| Formula | Space group | System | Theory | Remark | Result |
|---|---|---|---|---|---|
| monoclinic BaHgI2O2Pb | Cm | - | HSE06 | - | theoretical direct band gap 3.45 eV; theoretical E_gap with SO coupling 2.80 eV; theoretical minimum vertical band gap in the presence of SOC 3.12 eV |
| orthorhombic CsLaMgTe3 | Cmcm | - | r2SCAN+rVV10 | - | energy above the convex hull 8 meV/atom; cohesive energy 3.91 eV/atom; mass density 4.73 g/cc; formation enthalpy with spin-orbit coupling -1.514 eV/atom |
| triclinic AgBi3O10P2 | P1 | promethium on the bismuth site, site 1a at 0.43 0.19 0.73, in equilibrium with the phases into which the crystal would decompose | r2SCAN with HSE06 band edges | further charges may be stable | formation energy (charge 0, Fermi level at VBM) 0.30 eV |
| triclinic AsNiO3 | P1 | - | Boltzmann equation in r2SCAN+U | - | κC/(κP + κC) at T = 300 K (r2SCAN+U phonon BTE) 4.00 %; mean fractional linewidth ⟨Γ/ω⟩ at T = 300 K from the r2SCAN+U phonon Boltzmann equation 2.00 % |
| rhombohedral GeHfIr4Sb3Ti3 | R3m | spin-orbit: if heavy | the Boltzmann equation for a metal (r2SCAN, scaled by Ziman's formula, with PBEsol's spin-orbit correction) | - | ρph(77 K) from Ziman's formula (r2SCAN, with any SOC correction) 23.43 uOhm cm |
| Ruddlesden-Popper Sr2TiO4 | I4/mmm | Ti on Sr's site | DD-RSH-CAM | further charges may be stable | (2+/1+) double donor level above the valence band 3.97 eV |
| 4H-CSi | P63mc | carbon self-interstitial neighboring fluorine in an interstitial position | HSE06 | the host may rearrange around C_i–F_i(+1) | metastable (2+/1+) double donor level above the valence band 0.25 eV; metastable (2+/1+) double donor level below the conduction band 2.89 eV |
| tetragonal GaScY | P4/nmm | on the lattice of YScSn | mBEEF | - | DOS within ~0.2 eV of EF 1.050 states/eV per atom |
| monoclinic O4SnZr | P2/c | - | r2SCAN | - | mass density 6.21 g/cc; E_hull (compound itself excluded from the hull) 40 meV/atom; cohesive energy 6.15 eV/atom |
| Sc3RhAg | Cmcm | - | r2SCAN | - | nearest-neighbour bond length d(Sc–Ag) 2.85 Å; nearest-neighbour bond length d(Sc–Rh) 2.85 Å |
| ordered Hf0.5Zr0.5O2 | Pm | - | MACE-MPA-0 (machine-learned potential) | - | arithmetic mean of the Voigt and Reuss shear moduli 85.94 GPa; isotropic Young's modulus in the Voigt–Reuss–Hill (VRH) scheme 228.4 GPa; polycrystalline Poisson's ratio ν (Hill average) 0.329; polycrystalline longitudinal sound velocity 6.495 km s⁻¹; polycrystalline transverse sound velocity 3.279 km s⁻¹; θD from elastic constants 484.1 K |
| monoclinic CsF6FeIn | C2 | - | HSE06 | - | maximum absolute local magnetic moment on Fe (atomic-sphere integration) 3.51 μ_B |
| monoclinic N3Sr2V | C2/c | nickel on the vanadium site | r2SCAN with HSE06 band edges | further charges may be stable | (2+/1+) double donor level above the valence band 0.63 eV; (2+/1+) double donor level below the conduction band 1.90 eV; (1+/1-) transition level above the valence band 1.50 eV; (1+/1-) transition level below the conduction band 1.04 eV; (1-/2-) double acceptor level above the valence band 1.56 eV; (1-/2-) double acceptor level below the conduction band 0.97 eV |
| orthorhombic AgI4LiPb | Imma | - | r2SCAN+rVV10 | - | nearest-neighbour bond length d(Ag–I) 2.78 Å; nearest-neighbour bond length d(Li–I) 2.99 Å; nearest-neighbour bond length d(Pb–I) 3.20 Å |
| monoclinic B2Ca2FeO6 | C2/m | - | r2SCAN+U | - | maximum spin moment within an atomic sphere 3.48 μ_B |
| triclinic Bi11Co2O20 | P1 | - | HSE06 | - | theoretical direct band gap 2.23 eV; theoretical E_gap with SO coupling 2.24 eV |
| Na4BaP2 | R-3m | - | PET-MAD-S 1.6 (machine-learned potential) | - | bulk modulus K 31 GPa |
| Ni5Cu5Zn2 | C2/m | - | r2SCAN | - | formation energy -0.03 eV/atom |
| Ag2PdSnF8 | P-1 | - | r2SCAN | - | low-frequency dielectric constant 6.3 |
| monoclinic Cu4Rb2S9Y4 | C2/m | - | r2SCAN | - | energy above the convex hull 1 meV/atom; cohesive energy 4.82 eV/atom; mass density 4.30 g/cc |
| cubic BLaRh3 | Pm-3m | - | r2SCAN | - | reflectance at 450 nm 52 %; reflectance at 550 nm 53 %; reflectance at 633 nm 55 %; reflectance at 650 nm 55 % |
| tetragonal Ag2Si2Y | I4/mmm | - | PBEsol | - | atomic volume 17.9 Å³ per atom |
| triclinic C34H32N2S2 | P-1 | - | r2SCAN+rVV10 | - | theoretical band gap Eg 1.93 eV |
| monoclinic GaO5SbSr | C2/c | free carriers (electrons) | r2SCAN + SOC | - | absolute Seebeck coefficient S(T = 300 K) at doping level N = 1e+18 cm⁻³ -357 uV/K; absolute Seebeck coefficient S(T = 300 K) at doping level N = 1e+19 cm⁻³ -172 uV/K; absolute Seebeck coefficient S(T = 300 K) at doping level N = 1e+20 cm⁻³ -49 uV/K |
| orthorhombic Cl2Fr5NbS4 | Amm2 | - | r2SCAN+rVV10 | - | electric field gradient Vzz at Nb 1.15 ×10²¹ V/m²; asymmetry parameter η of the Nb EFG tensor 0.07; Nb quadrupolar coupling magnitude 8.87 MHz; frequency of the uppermost Nb NQR line 1.48 MHz; electric field gradient Vzz at Cl -1.28 ×10²¹ V/m²; asymmetry parameter η of the Cl EFG tensor 0.10 |
| C10H12P2O4 | P-1 | at 1 GPa | r2SCAN+D3(BJ) | doubtful | unit-cell parameter b 5.997 Å; c-axis length 8.761 Å |
| ScVO4 | Cmcm | - | r2SCAN | - | vibrational Helmholtz free energy at 50 K 75 meV/atom; vibrational Helmholtz free energy at 100 K 74 meV/atom; vibrational Helmholtz free energy at 200 K 66 meV/atom; vibrational Helmholtz free energy at 298 K 52 meV/atom; vibrational Helmholtz free energy at 600 K -28 meV/atom; vibrational Helmholtz free energy at 1000 K -187 meV/atom |
| rhombohedral CeI6Li2Rb | R3 | - | r2SCAN+U | - | theoretical direct band gap 2.11 eV; theoretical E_gap with SO coupling 2.02 eV |
| orthorhombic In2MgSn5 | Imm2 | - | r2SCAN | - | (ρλ)_max (worst transport axis) 10.3 ×10⁻¹⁶ Ω m² |
| La4As2O3S6 | Iba2 | - | r2SCAN | - | formation energy -2.25 eV/atom |
| Pt4Si | P4/nmm | - | PBEsol + SOC | - | plasma frequency along the a axis 5.2 eV; Drude plasma energy ħω_p in the c direction 3.5 eV |
| tetragonal Ni2Pb2Sr | I4/mmm | - | vdW-DF3-opt2 | - | theoretical band gap Eg 0.00 eV |